DFT results

Q: What does r2SCAN+rVV10 give for a film of bismuth(0001) on scheelite-type strontium molybdate (001) (remark: this method failed a lab check: a work of adhesion's change between two substrates)?
A: The ideal work of separation is 0.30 J m-2 and the adhesion energy Wad (capped at twice the metal's surface energy) is 0.30 J m-2.

Q: What does r²SCAN give for monoclinic Mg4NbPN6 in Cm (using the Mg4AsPN6 cell parameters)?
A: The min. optical phonon freq. at Γ (imag. as negative) is 193.8 cm^-1, the mean high-frequency relative permittivity is 4.716 and the zero-frequency electronic refractive index (directional average) is 2.172.

Q: What does r²SCAN give for anticotunnite dilithium oxide (300 K)?
A: The κL is 4.0 W/m-K, the phonon thermal conductivity of the isotopically pure crystal is 4.0 W/m-K, the polycrystalline lattice thermal conductivity (100 nm grain size) is 3.7 W/m-K, the thermal diffusivity due to phonons is 1.0 mm²/s, the volumetric heat capacity at constant volume is 3.89 MJ/(m³ K) and the heat-capacity-weighted anharmonic linewidth (% of frequency) is 7.0.

Q: What does r2SCAN shifted to the HSE06 gap give for monoclinic Na3NiCr2S6 (sodium nickel chromium sulfide) in C2/m?
A: The computed absorption onset relative to the band gap is 0.06 eV, the optical absorption edge at 10 μm⁻¹ (direct transitions only) is 1.71 eV, the coefficient of direct absorption for 589 nm light is 11 per μm and the ideal solar cell efficiency η (thickness L = 0.5 μm, direct absorption) is 25.7 %.

Task: estimate the r²SCAN result for tetragonal Mg2AgGe (magnesium silver germanide) in P4/mmm.
Answer: volume-normalized absorption cross section of a small nanosphere in water (400–700 nm) 14 μm²/μm³ and volume-normalized absorption cross section of a small nanosphere in water (700–1350 nm) 1.6 μm²/μm³

Q: What does r²SCAN give for arsenopyrite-type RuAsS (300 K)?
A: The size of cubic forces relative to harmonic forces in per cent for classical thermal motion is 11, the four-phonon share of heat-carrying phonon scattering in per cent is 2 and the tunnelling contribution as a percentage of thermal conductivity is 0.00.

Task: estimate the HSE06+D3(BJ) result for monoclinic Ag2BrCl3 in Pm.
Answer: near-Fermi-level density of states (DOS, window half-width ≈ 0.2 eV) 0.655 states/eV per atom

Q: What does r2SCAN with HSE06 band edges give for the Ag vacancy (V_Ag) in monoclinic Ag2Ga2Se3S in C2 (under the most favorable growth conditions for the defect)?
A: The defect formation energy of the 0 charge state for EF at the valence band edge is 0.82 eV and the defect formation energy of the -1 charge state for EF at the valence band edge is 0.88 eV.

Task: estimate the r²SCAN result for hexagonal LuCuO2 (lutetium copper oxide) in P6_3/mmc.
Answer: Voigt–Reuss–Hill shear modulus 40.19 GPa, VRH-averaged elastic modulus E 107.0 GPa, C11 166.2 GPa, C12 28.50 GPa and C13 81.19 GPa

Task: estimate the r2SCAN+rVV10 result for cubic scandium dodecaboride (100) covered by bcc sodium(100).
Answer: ideal work of separation 1.33 J m-2, closest atomic contact across the interface 2.47 Å and contact potential difference Φ(Na) − Φ(ScB12) -2.42 eV

Task: estimate the r²SCAN result for GaP on Si(001) with Tl incorporated on Si sites at the interface (at a coverage of 1.69 × 10¹⁴ atoms cm⁻²).
Answer: impurity energy at the interface relative to the Si interior -0.61 eV

Task: estimate the r2SCAN with HSE06 band edges result for iridium monosilicide/zinc selenide (001) (remark: this method failed a lab check: a barrier's change between two contacts on one III–V crystal; this method failed a lab check: a barrier's change between two nitrides or other such compounds on Si or Ge).
Answer: Schottky barrier to the conduction band 2.02 eV and Schottky barrier to the valence band 0.27 eV

Task: estimate the r2SCAN + spin-orbit coupling result for electrons in Ta2PdSe6 in C2/m (remark: The undoped crystal's own electrons and holes change the coefficient by 10 μV/K or more up to 10²¹ per cm³ at 300 K, up to 10²¹ at 600 K and up to 10²¹ at 900 K, and the second set's often at heavier doping and lower temperature too. Those values hang on the overlap, and on giving electrons and holes the same relaxation time. r2SCAN can close a real gap).
Answer: highest power factor normalised by the relaxation time at room temperature 1.1 ×10¹⁰ W/(m K² s), highest power factor normalised by the relaxation time at 600 K 1.9 ×10¹⁰ W/(m K² s) and highest power factor normalised by the relaxation time at 900 K 3.9 ×10¹⁰ W/(m K² s)

Task: estimate the r²SCAN result for monoclinic CaLaAl3O7 (calcium lanthanum aluminum oxide) in P2_1.
Answer: E_f -3.44 eV per atom

Q: What does r²SCAN give for monoclinic PbHgTeSe in Cm?
A: The Pb-site bond length averaged over the 4 nearest neighbours is 3.048 Å.

Q: What does r2SCAN with HSE06 band edges give for YRh5 on ZnSe(001) (remark: this method failed its lab check)?
A: The Schottky barrier to the conduction band is 1.02 eV and the Schottky barrier to the valence band is 1.27 eV.

Task: estimate the r²SCAN result for monoclinic Ta-Nb-Mo compound Ta2Nb3Mo2 in C2/m.
Answer: Ta 5d partial density of states at the Fermi level per eV per Ta atom 0.85, Nb 4d partial density of states at the Fermi level per eV per Nb atom 0.86 and Mo 4d partial density of states at the Fermi level per eV per Mo atom 0.55

Q: What does r²SCAN give for a random mixed crystal of Ba5Nb2.5Ta1.5O15 in P-3m1?
A: The heat of mixing is -0.3 meV per atom, the regular-solution coefficient of the mixing energy is -0.008 eV per shared site, the density ρ is 6.87 g/cc and the excess volume relative to Vegard's law is 0.0 %.

Task: estimate the r²SCAN result for the (11-23) surface of rhombohedral Zr3N (zirconium nitride) in R-3c.
Answer: H adsorption energy (r2SCAN) -1.52 eV, *OH adsorption energy ΔE from r2SCAN -3.226 eV and E_ads(H) − E_ads(OH) (r²SCAN) 1.70 eV

Task: estimate the MS0 result for rhombohedral Mg2CdZn2S5 (magnesium cadmium zinc sulfide) in R3m.
Answer: E_f -1.09 eV per atom

Q: What does r2SCAN+rVV10 give for orthorhombic Sr5Bi2Sb2 (strontium bismuth antimonide) in Cmce?
A: The per-atom electron population of the occupied Bi(6s) states is 1.8, the Bi 6s-band center vs. VBM (occupied states) is -9.92 eV, the per-atom electron population of the occupied Bi(6p) states is 4.9, the Bi 6p-band center vs. VBM (occupied states) is -1.32 eV, the per-atom electron population of the occupied Sb(5s) states is 1.8 and the Sb 5s-band center vs. VBM (occupied states) is -9.35 eV.

Task: estimate the r2SCAN+rVV10 result for tetragonal Ta8Nb8PbSe7 (tantalum niobium lead selenide) in P4mm.
Answer: E_f -0.53 eV per atom

Task: estimate the GGA-PBEsol result for neutral P on the Al site (P_Al) (next to 4 P) in orthorhombic GaAl5P3Sb3 in Pmm2 (pure-element reservoirs, 24-atom supercell).
Answer: E_form 2.60 eV

Task: estimate the r2SCAN shifted to the HSE06 gap result for BaSrReN3 in P63/mmc.
Answer: zero-frequency electronic refractive index 2.22, ion-clamped dielectric constant 4.92, optical constant n at 589 nm 2.31, long-wavelength Δn 0.093, birefringence Δn at 589 nm 0.080 and constringence 19

Q: What does r²SCAN give for orthorhombic Y-In-Sn compound Y2In3Sn in Pmm2?
A: The per-atom electron population of the occupied Sn(5s) states is 1.3, the normalized first moment of the occupied Sn 5s projected density of states about EF is -7.99 eV, the per-atom electron population of the occupied Sn(5p) states is 2.7 and the normalized first moment of the occupied Sn 5p projected density of states about EF is -3.38 eV.

Task: estimate the r²SCAN result for trigonal YScCF2 in P3m1.
Answer: static εr 27.1

Q: What does r2SCAN+rVV10 give for orthorhombic AuScSnTe3 (gold scandium tin telluride) in Cmcm?
A: The imaginary part of the dielectric constant due to interband transitions at 0.5 eV is 0.59, the imaginary part of the dielectric constant due to interband transitions at 0.75 eV is 2.0, the imaginary part of the dielectric constant due to interband transitions at 1 eV is 4.9, the imaginary part of the dielectric constant due to interband transitions at 1.25 eV is 7.8, the imaginary part of the dielectric constant due to interband transitions at 1.5 eV is 11 and the imaginary part of the dielectric constant due to interband transitions at 2 eV is 24.

Q: What does r²SCAN give for monoclinic In2Al2BAs5 in Cm?
A: The E_f is -0.29 eV per atom.

Task: estimate the r²SCAN result for orthorhombic La-Ni-Ir compound La2Ni5Ir5 in Pmmm.
Answer: ρλ along the worst axis 16.2 ×10⁻¹⁶ Ω m²

Task: estimate the LDA result for cubic Ta-Cr-Fe compound Ta2CrFe in Fm-3m.
Answer: average volume per atom 13.7 Å³ per atom

Task: estimate the r²SCAN result for monoclinic V2Se3 (vanadium selenide) in C2/m.
Answer: Curie-Weiss temperature θCW -514 K

Task: estimate the r²SCAN result for orthorhombic V-Mo-Ir compound V6MoIr in Amm2.
Answer: bandwidth of hyperbolic dispersion 0.00 eV and mean imaginary part of the interband dielectric function from 800 to 2500 nm 57